Y$_4$SnBi$_2$ intermetallic (I$\bar{4}$2d) by r²SCAN -> mean spins with what they induce (Y) 0.50 μB
mitscherlichite (K$_2$CuCl$_4$·2H$_2$O) by r²SCAN+U -> mean spins with what they induce (Cu) 1 μB
Li$_6$V$_2$O$_7$ (lithium vanadium oxide) (P$\bar{1}$) by r²SCAN+U -> mean spins with what they induce (V) 1 μB
Tb$_2$CuS$_2$O$_{14}$Te$_2$ (P$\bar{1}$) by r²SCAN+U -> mean spins with what they induce (Cu) 1 μB
NiIr$_2$Cu intermetallic (C2/m) by r²SCAN -> mean spins with what they induce (Ni) 0.77 μB, mean spins with what they induce (Ir) 0.33 μB
KNaMnO$_2$ (potassium sodium manganese oxide) (Cccm) by r²SCAN -> mean spins with what they induce (Mn) 4.83 μB
Mg$_2$MnMoO$_6$ (magnesium manganese molybdenum oxide) (P1) by r²SCAN+U -> mean spins with what they induce (Mn) 4 μB, mean spins with what they induce (Mo) 1 μB
SmFe2Ge2 (I4/mmm) by r²SCAN -> mean spins with what they induce (Fe) 2.65 μB
Cs$_2$Co$_2$PdSe$_4$ (cesium cobalt palladium selenide) (Fmmm) by r²SCAN+rVV10 -> mean spins with what they induce (Co) 1 μB
SrEu2(AsO4)2 (R-3m) by r²SCAN+U -> mean spins with what they induce (Eu) 6.99 μB
K2MnSe2 (Ibam) by r²SCAN -> mean spins with what they induce (Mn) 4.85 μB
NiRuF5 (C2/c) by r²SCAN+U -> mean spins with what they induce (Ni) 2 μB, mean spins with what they induce (Ru) 1 μB
FeGdPoO$_6$ (P$\bar{3}$1c) by r²SCAN -> mean spins with what they induce (Gd) 6.99 μB, mean spins with what they induce (Fe) 1.01 μB
SrCuSe$_2$O$_8$ (P$\bar{1}$) by r²SCAN+U -> mean spins with what they induce (Cu) 1 μB
TlPdRhF$_6$ (thallium palladium rhodium fluoride) (P312) by r²SCAN -> mean spins with what they induce (Pd) 2 μB
KCuVBr5 (C2/c) by r²SCAN+U+rVV10 -> mean spins with what they induce (V) 2 μB
Ca7CuPt2O12 (C2) by r²SCAN -> mean spins with what they induce (Cu) 1 μB
CaNi$_2$P$_2$O$_8$ (R$\bar{3}$) by r²SCAN+U -> mean spins with what they induce (Ni) 2 μB
ScIn$_2$VO$_6$ (scandium indium vanadium oxide) (R3) by r²SCAN+U -> mean spins with what they induce (V) 2 μB
CrOF (Cmcm) by r²SCAN+U+rVV10 -> mean spins with what they induce (Cr) 3 μB
Bi$_2$LaO$_4$Se (P4/mmm) by r²SCAN -> mean spins with what they induce (Se) 1 μB
Zr$_2$Co intermetallic (I4/mcm) by r²SCAN -> mean spins with what they induce (Co) 0.64 μB
Rh2VIn (P4/mmm) by r²SCAN (remark: With all its spins parallel, the crystal lies 12 meV per spin above this order in r2SCAN, which is far more than in the model. So its spins don't follow the model, and none of these values can be relied on) -> mean spins with what they induce (V) 1 μB
C$_4$H$_4$CuN$_4$O$_6$ (Pmna) by r²SCAN+rVV10 -> mean spins with what they induce (Cu) 1 μB